First-principles data

According to r²SCAN and r²SCAN+rVV10, Ag2TeSe2S in Cc, monoclinic (remark: signs depend on the cell's orientation) has an electronic contribution to the Pockels coefficient r33 of -4.19 pm/V, an electronic contribution to the Pockels coefficient r31 of 7.23 pm/V, an electronic contribution to the Pockels coefficient r23 of -0.98 pm/V, an electronic contribution to the Pockels coefficient r13 of -1.58 pm/V, an electronic contribution to the Pockels coefficient r53 of 6.38 pm/V and an electronic contribution to the Pockels coefficient r42 of -1.09 pm/V. At the r²SCAN level, BaGe6N8 in Imm2, orthorhombic (remark: signs depend on the cell's orientation) shows an electronic contribution to the Pockels coefficient r23 of -0.51 pm/V, an electronic contribution to the Pockels coefficient r13 of -0.24 pm/V, an electronic contribution to the Pockels coefficient r33 of 1.37 pm/V, an electronic contribution to the Pockels coefficient r42 of -0.53 pm/V and an electronic contribution to the Pockels coefficient r51 of -0.23 pm/V. At the r²SCAN level, tellurium trioxide in P6322, hexagonal (remark: signs depend on the cell's orientation) shows an electronic contribution to the Pockels coefficient r41 of 0.00 pm/V. At the r²SCAN level, 27R-silicon carbide (remark: signs depend on the cell's orientation) shows an electronic contribution to the Pockels coefficient r51 of 0.52 pm/V, an electronic contribution to the Pockels coefficient r13 of 0.54 pm/V, an electronic contribution to the Pockels coefficient r33 of -0.82 pm/V and an electronic contribution to the Pockels coefficient r22 of -0.08 pm/V. At the r²SCAN level, Ti2Ca3O7 in Imm2, orthorhombic (remark: signs depend on the cell's orientation) shows an electronic contribution to the Pockels coefficient r33 of -0.74 pm/V, an electronic contribution to the Pockels coefficient r51 of -0.57 pm/V, an electronic contribution to the Pockels coefficient r23 of -0.72 pm/V, an electronic contribution to the Pockels coefficient r13 of -0.55 pm/V and an electronic contribution to the Pockels coefficient r42 of -0.73 pm/V. At the r²SCAN level, SnPtO4 in I41md, tetragonal (remark: signs depend on the cell's orientation) shows an electronic contribution to the Pockels coefficient r33 of -3.62 pm/V, an electronic contribution to the Pockels coefficient r51 of -2.56 pm/V and an electronic contribution to the Pockels coefficient r13 of -2.81 pm/V. At the r²SCAN and r²SCAN+rVV10 level, Mg2TeSe in R3m, rhombohedral (remark: signs depend on the cell's orientation) shows an electronic contribution to the Pockels coefficient r13 of 0.69 pm/V, an electronic contribution to the Pockels coefficient r22 of 0.90 pm/V, an electronic contribution to the Pockels coefficient r51 of 0.69 pm/V and an electronic contribution to the Pockels coefficient r33 of -1.35 pm/V. According to r²SCAN, Ga2SbP in I-42d, tetragonal (remark: signs depend on the cell's orientation) has an electronic contribution to the Pockels coefficient r41 of 2.82 pm/V and an electronic contribution to the Pockels coefficient r63 of 2.81 pm/V. According to r²SCAN and r²SCAN+rVV10, Al2SnTe in I-42d (remark: signs depend on the cell's orientation) has an electronic contribution to the Pockels coefficient r63 of 3.27 pm/V and an electronic contribution to the Pockels coefficient r41 of 3.19 pm/V. At the r²SCAN and r²SCAN+rVV10 level, MgCdSeS in R3m (remark: signs depend on the cell's orientation) shows an electronic contribution to the Pockels coefficient r33 of 2.05 pm/V, an electronic contribution to the Pockels coefficient r22 of -1.22 pm/V, an electronic contribution to the Pockels coefficient r13 of -0.40 pm/V and an electronic contribution to the Pockels coefficient r51 of -0.41 pm/V. According to r²SCAN, Sr5(BO3)3Br in C2221 (remark: signs depend on the cell's orientation) has an electronic contribution to the Pockels coefficient r41 of -0.29 pm/V, an electronic contribution to the Pockels coefficient r63 of -0.28 pm/V and an electronic contribution to the Pockels coefficient r52 of -0.28 pm/V. At the r²SCAN and r²SCAN+rVV10 level, B2S2O9 in C2, monoclinic (remark: signs depend on the cell's orientation) shows an electronic contribution to the Pockels coefficient r32 of 0.52 pm/V, an electronic contribution to the Pockels coefficient r61 of -0.56 pm/V, an electronic contribution to the Pockels coefficient r43 of 0.51 pm/V, an electronic contribution to the Pockels coefficient r12 of -0.56 pm/V, an electronic contribution to the Pockels coefficient r41 of -0.30 pm/V and an electronic contribution to the Pockels coefficient r22 of -0.04 pm/V. At the r²SCAN level, AlGa3Cu4Se8 in P1, triclinic (remark: signs depend on the cell's orientation) shows an electronic contribution to the Pockels coefficient r21 of 1.99 pm/V, an electronic contribution to the Pockels coefficient r31 of -1.93 pm/V, an electronic contribution to the Pockels coefficient r62 of 1.99 pm/V, an electronic contribution to the Pockels coefficient r53 of -1.94 pm/V, an electronic contribution to the Pockels coefficient r63 of 1.39 pm/V and an electronic contribution to the Pockels coefficient r41 of 1.40 pm/V. According to r²SCAN and r²SCAN+rVV10, ZnBeTe2 in I-42d (remark: signs depend on the cell's orientation) has an electronic contribution to the Pockels coefficient r63 of -1.83 pm/V and an electronic contribution to the Pockels coefficient r41 of -1.87 pm/V. At the r²SCAN level, Lu2Ba2O5 in Ima2, orthorhombic (remark: signs depend on the cell's orientation) shows an electronic contribution to the Pockels coefficient r33 of -0.85 pm/V, an electronic contribution to the Pockels coefficient r13 of 0.44 pm/V, an electronic contribution to the Pockels coefficient r23 of 0.43 pm/V, an electronic contribution to the Pockels coefficient r51 of 0.44 pm/V and an electronic contribution to the Pockels coefficient r42 of 0.44 pm/V. According to r²SCAN, Ca2GaAlO5 in Ima2 (remark: signs depend on the cell's orientation) has an electronic contribution to the Pockels coefficient r13 of 0.33 pm/V, an electronic contribution to the Pockels coefficient r33 of -0.07 pm/V, an electronic contribution to the Pockels coefficient r51 of 0.35 pm/V, an electronic contribution to the Pockels coefficient r23 of 0.13 pm/V and an electronic contribution to the Pockels coefficient r42 of 0.13 pm/V. At the r²SCAN and r²SCAN+rVV10 level, BGGSe in P1, triclinic (remark: signs depend on the cell's orientation) shows an electronic contribution to the Pockels coefficient r11 of -3.32 pm/V, an electronic contribution to the Pockels coefficient r22 of -2.24 pm/V, an electronic contribution to the Pockels coefficient r12 of -2.02 pm/V, an electronic contribution to the Pockels coefficient r61 of -1.98 pm/V, an electronic contribution to the Pockels coefficient r43 of 2.14 pm/V and an electronic contribution to the Pockels coefficient r33 of -0.96 pm/V. At the r²SCAN level, ZnInAlS4 in I-4 (remark: signs depend on the cell's orientation) shows an electronic contribution to the Pockels coefficient r41 of -1.88 pm/V, an electronic contribution to the Pockels coefficient r63 of -1.86 pm/V, an electronic contribution to the Pockels coefficient r51 of -0.50 pm/V and an electronic contribution to the Pockels coefficient r13 of -0.50 pm/V.